[GGA-PBEsol] monoclinic PdNi3Co4 (space group P2/m, No. 10): theoretical band gap = 0.00 eV
[BEEF-vdW] monoclinic Li3PSe3S (space group Cm, No. 8): volume = 22.4 Å³/atom
[MACE-MPA-0 (machine-learned potential)] tetragonal RhPtW (space group I4mm, No. 107): elastic constant C44 = 132.8 GPa, Poisson's ratio (Hill average) = 0.299, longitudinal speed of sound in a polycrystal = 5.029 km/s, transverse speed of sound in a polycrystal = 2.693 km/s, elastic Debye temperature = 360.1 K
[r2SCAN+U] rhombohedral VZrO3 (space group R3c, No. 161): density = 5.35 g/cm³, energy above competing phases = 35 meV/atom
[r²SCAN] monoclinic BaSnO6H6 (space group P21/c, No. 14), 119Sn Mössbauer spectroscopy: mean isomer shift against CaSnO3 or SnO2 = 0.09 mm/s
[r²SCAN] trigonal ZnFeV (space group P3m1, No. 156): colour CIELAB (L*) = 81, colour CIELAB (a*) = -2, colour CIELAB (b*) = 4, colour CIELAB (C*) = 4
[MS0] rhombohedral Ti3O (space group R-3c, No. 167): formation energy = -1.47 eV/atom
[r²SCAN] monoclinic Au2Ag3Sr2 (space group C2/m, No. 12): absorption of a small sphere in water (400 to 700 nm) = 34 μm²/μm³, absorption of a small sphere in water (700 to 1350 nm) = 5.5 μm²/μm³
[HSE] BaHfSe2S (space group Pnma): theoretical least direct gap = 1.43 eV, theoretical band gap with spin-orbit coupling = 1.37 eV
[r2SCAN+U+rVV10] trigonal CrSe2 (space group P-3m1, No. 164): largest atomic moment = 2.83 μB, magnetisation = 0.46 T, size of the spin polarisation at Fermi level = 37 %, lead of parallel spins over the best other order = 16 meV per magnetic atom
[r²SCAN] monoclinic Ca5Ge4 (space group C2/m, No. 12): unscreened plasma energy of free electrons = 1.79 eV, least unscreened plasma energy over polarisations = 1.02 eV, lowest plasmon = 13.28 eV, sunlight absorbed by an opaque piece = 58 %, daylight through a 10 nm film = 24 %, width of hyperbolic range = 0.05 eV
[r²SCAN] Hf4RhCu (space group P4/mmm): reflectance (450 nm) = 52 %, reflectance (550 nm) = 53 %, reflectance (633 nm) = 52 %, reflectance (650 nm) = 51 %